Calculations on Ba2CaCu3O6 [No. 123] with DFT-r2SCAN yield a cell volume per atom of 14.8 Å^3/atom.
With DFT-r2SCAN, we obtain for La2Pt3Al9 [C2/c] a N(EF) with SOC of 0.35 per eV per atom and an atomization energy per atom with SOC of 4.84 eV per atom.
With vdW-DF3-opt2, we obtain for ZrGeTe4 [No. 36] a ΔHf of -0.52 eV per atom.
With r²SCAN+rVV10, we obtain for NbNi2Te2Se [No. 11] an energy of exfoliation of 22.7 meV/Å², an exfoliation energy E_exf of 72 meV per atom, an exfoliation energy E_exf referenced to a more stable stacking sequence of 23.3 meV/Å², a N(EF) of the monolayer of 0.32 per eV per atom and a monolayer work function of 4.83 eV.
Calculations on AlFe/ZrO2 with DFT-r2SCAN (remark: a learned potential made the glass) yield a work function of the separated electrode of 4.09 eV and a W_sep (unrelaxed) of 2.29 J/m^2.
With r²SCAN+rVV10 with HSE06 band edges, we obtain for Sn on As's site in orthorhombic SiAs2 [Pbam] (site 4h at 0.1 0.61 0.5) a (0/−) CTL above the VBM of 0.54 eV and a (0/−) CTL below the CBM of 0.96 eV.
Calculations on NiRhZnAl [No. 216] with DFT-r2SCAN yield an unscreened plasma energy of the conduction electrons of 5.67 eV, a lowest plasmon excitation energy of 19.37 eV, a Q_LSP (−ε′/ε″) at 633 nm of 0.20, a solar absorptance at zero transmittance of 40 %, a light transmittance τv of a 10 nm layer of 31 % and a mean ε2 over 800–2500 nm (interband only, no Drude term) of 22.
With DFT-r2SCAN, we obtain for Y2RhIrAl [No. 44] a bulk elastic modulus of 121 GPa.